DFT results

Within hybrid DFT (HSE06), Ti3RuAl2 (P4/mmm) is found to have a cell volume (Z = 1) of 93.93 Å³.

Zr4PdHg (P4/mmm) was studied in BLYP, where its unit cell volume (Z = 1) equals 134.6 Å³.

LaIrGa5 (P4/mmm) was studied in DFT (LDA), where its volume of the conventional unit cell (Z = 1) equals 130.3 Å³ and its volume per atom equals 18.61 Å³.

HfTiNi2Sn2 (Pmn21) was studied in PET-OMat-S (machine-learned potential), where its unit cell volume (12 atoms) equals 219.2 Å³ and its volume per atom equals 18.27 Å³.

Within DFT (LDA), Ga3NPAs (P3m1) is found to have a conventional cell volume (6 atoms) of 105.3 Å³ and a volume per atom of 17.55 Å³.

Within SevenNet-l3i5+D3(BJ) (machine-learned potential), Li2BiCl5 (I4/m) is found to have a unit-cell volume of 382.5 Å³, a number of formula units Z of 2 and a volume per atom of 23.91 Å³.

Within MACE-MPA-0 (machine-learned potential), Zr3PtNiAgAl3 (P-62c) is found to have a unit-cell volume (18 atoms) of 316.8 Å³.

V7Pt (I4/mmm) was studied in DFT (r2SCAN), where its cell volume V (16 atoms) equals 213.3 Å³ and its volume per atom equals 13.33 Å³.

Within DFT (r2SCAN), Y2Hf3ScRh6 (I4mm) is found to have a unit cell volume of 433.7 Å³, a number of formula units Z of 2 and a volume per atom of 18.07 Å³.

Within DFT (r2SCAN), Y2CoRuSi2 (P-4m2) is found to have a conventional cell volume (Z = 1) of 109.1 Å³ and a volume per atom of 18.18 Å³.

Ti4GaAsN2 (P-6m2) was studied in DFT (r2SCAN), where its unit cell volume (8 atoms) equals 103.3 Å³ and its volume per atom equals 12.91 Å³.

MgLaPt2Al2 (P-3m1) was studied in DFT-PBEsol, where its volume of the unit cell (6 atoms) equals 115.7 Å³.

Tl2CdSnTe4 (I-42m) was studied in SOGGA11, where its volume of the conventional unit cell (Z = 2) equals 778.3 Å³.

MgZnS2 (P-4m2) was studied in DFT-PBEsol, where its volume of the unit cell equals 83.36 Å³, its number of atoms in the cell equals 4 and its volume per atom equals 20.84 Å³.

Within DFT (r2SCAN), TiMnSi (P-62m) is found to have a volume of the conventional unit cell (Z = 3) of 128.7 Å³ and a volume per atom of 14.30 Å³.

Within MS-B86bl, Ir2B3 (P63/mmc) is found to have a cell volume V (Z = 2) of 101.2 Å³.

AgAuAl2O4 (C2) was studied in HSE06+D3 (remark: doubtful: it relaxed to a cell whose proportions differ from the given one's by over 8%), where its unit cell volume (16 atoms) equals 272.0 Å³.

Within MACE-MPA-0 (machine-learned potential), YCrRh6 (P4/mmm) is found to have a unit cell volume (8 atoms) of 121.4 Å³ and a volume per atom of 15.17 Å³.

Within DFT (LDA), tetragonal BaTiO3 (P4mm) is found to have a volume of the conventional unit cell of 61.80 Å³ and a number of formula units Z of 1.

Within DFT (r2SCAN), Sc2CS (R-3m) is found to have a cell volume V (hexagonal axes, Z = 3) of 183.1 Å³.

CrCoPt2 (P4/mmm) was studied in MACE-MPA-0 (machine-learned potential), where its cell volume equals 55.81 Å³, its number of formula units Z equals 1 and its volume per atom equals 13.95 Å³.

Within DFT-PBEsol, Co5Cu3Be6 (P4/mmm) is found to have a cell volume of 126.8 Å³ and a number of atoms in the cell of 14.

HfCd2 (P63/mmc) was studied in SevenNet-l3i5 (machine-learned potential), where its cell volume V equals 258.3 Å³, its number of formula units Z equals 4 and its volume per atom equals 21.53 Å³.

Mn2Cr4Se7S (R3m) was studied in DFT (r2SCAN), where its unit cell volume (hexagonal axes, 42 atoms) equals 890.8 Å³ and its volume per atom equals 21.21 Å³.